1. GaSi₂Sb (space group I-42d, #122), element: Si: r2SCAN+rVV10, harmonic 1D u_rms(Si) at 298 K (r2SCAN) 0.092 Å